First-principles data

According to DFT (r2SCAN), Y12Co5Sb (Immm) has an energy above the convex hull of 0.0 meV atom⁻¹, an energy of cohesion of 4.44 eV atom⁻¹, a total DOS at the Fermi energy of 0.54 per eV per atom, an unrenormalized Sommerfeld coefficient γ_0 of 22.7 mJ/(mol K²), a volumetric mass density of 5.50 g/cc and a formation energy with SOC of -0.235 eV atom⁻¹. At the r²SCAN+rVV10 level, CsK2ZrBr8 (P2/m) shows an energy above the convex hull of 118 meV atom⁻¹, an energy of cohesion of 3.33 eV atom⁻¹, a total DOS at the Fermi energy of 0.05 per eV per atom, an unrenormalized Sommerfeld coefficient γ_0 of 1.4 mJ/(mol K²) and a volumetric mass density of 3.39 g/cc. At the DFT (r2SCAN) level, BaLa3(BO3)4 (R32) shows an energy above the convex hull of 106 meV atom⁻¹, an energy of cohesion of 6.71 eV atom⁻¹, a total DOS at the Fermi energy of 0.54 per eV per atom, an unrenormalized Sommerfeld coefficient γ_0 of 25.6 mJ/(mol K²) and a volumetric mass density of 4.35 g/cc. According to DFT (r2SCAN), La3Ag9Al2 (Immm) has an energy above the convex hull of 68 meV atom⁻¹, an energy of cohesion of 3.44 eV atom⁻¹, a total DOS at the Fermi energy of 0.55 per eV per atom, an unrenormalized Sommerfeld coefficient γ_0 of 18.1 mJ/(mol K²) and a volumetric mass density of 7.84 g/cc. According to DFT (r2SCAN), CaCrMnC2 (I-4m2, tetragonal) has an energy above the convex hull of 106 meV atom⁻¹, an energy of cohesion of 4.86 eV atom⁻¹, a total DOS at the Fermi energy of 0.33 per eV per atom, an unrenormalized Sommerfeld coefficient γ_0 of 3.90 mJ/(mol K²) and a volumetric mass density of 4.38 g/cc. At the r²SCAN+rVV10 level, Y5HgSe4 (I4/m, tetragonal) shows an energy above the convex hull of 0.0 meV atom⁻¹, an energy of cohesion of 5.11 eV atom⁻¹, a total DOS at the Fermi energy of 0.32 per eV per atom, an unrenormalized Sommerfeld coefficient γ_0 of 7.5 mJ/(mol K²), a volumetric mass density of 6.48 g/cc and a formation energy with SOC of -1.810 eV atom⁻¹. At the DFT (r2SCAN) level, Ni2RuIrAl4 (R-3m, rhombohedral) shows an energy above the convex hull of 58 meV atom⁻¹, an energy of cohesion of 5.41 eV atom⁻¹, a total DOS at the Fermi energy of 0.48 per eV per atom, an unrenormalized Sommerfeld coefficient γ_0 of 9.04 mJ/(mol K²), a volumetric mass density of 8.51 g/cc and a formation energy with SOC of -0.764 eV atom⁻¹. At the DFT (r2SCAN) level, BaAsTeO6 (P312, trigonal) shows an energy above the convex hull of 154 meV atom⁻¹, an energy of cohesion of 4.34 eV atom⁻¹, a total DOS at the Fermi energy of 0.30 per eV per atom, an unrenormalized Sommerfeld coefficient γ_0 of 6.39 mJ/(mol K²), a volumetric mass density of 5.26 g/cc and a formation energy with SOC of -1.635 eV atom⁻¹.